First-principles data

La2Ni2Zn (Immm)
functional: r2SCAN meta-GGA
remark: without LO-TO splitting
ω_max(Γ): 179 1/cm

NaCl3 (Pnma)
functional: r2SCAN meta-GGA
E above hull: 72 meV per atom
cohesive energy E_c: 2.27 eV/atom
mass density: 2.25 g/cc

LaNiCuAl2 (P4/nmm)
functional: r2SCAN meta-GGA
orbital-resolved DOS at E_F for La 5d (eV⁻¹ per La atom): 1.17
orbital-resolved DOS at E_F for La 4f (eV⁻¹ per La atom): 0.099
orbital-resolved DOS at E_F for Ni 3d (eV⁻¹ per Ni atom): 0.62
orbital-resolved DOS at E_F for Cu 3d (eV⁻¹ per Cu atom): 0.15
orbital-resolved DOS at E_F for Al 3p (eV⁻¹ per Al atom): 0.84

Li2TlAlTe4 (I-4)
functional: r2SCAN+rVV10
⟨V_Bader⟩(Li): 4.0 Å^3
⟨V_Bader⟩(Tl): 29.6 Å^3
⟨V_Bader⟩(Al): 8.3 Å^3
⟨V_Bader⟩(Te): 51.7 Å^3

interface between Tc3Ag and amorphous Al2O3
functional: r2SCAN with HSE06 band edges
remark: a learned potential made the glass; doubtful
Schottky barrier height for holes: 4.31 eV

Pd5GeP (P4/mmm)
functional: optB88-vdW
volume: 15.3 Å^3/atom

AlGeTe3 (P-31m)
functional: r2SCAN+rVV10
vibrational Helmholtz free energy at 50 K: 25 meV per atom
vibrational Helmholtz free energy at 100 K: 20 meV per atom
vibrational Helmholtz free energy at 200 K: -5 meV per atom
vibrational Helmholtz free energy at 298 K: -40 meV per atom
vibrational Helmholtz free energy at 600 K: -193 meV per atom
vibrational Helmholtz free energy at 1000 K: -454 meV per atom

(11-20)-oriented CoPt surface (R3m), thickness t = 4.0 Å
functional: r2SCAN meta-GGA
DOS within ~0.2 eV of E_F: 0.792 states/eV per atom
near-E_F spin polarization: -56.22 %
largest local magnetic moment (spin contribution): 2.225 Bohr magnetons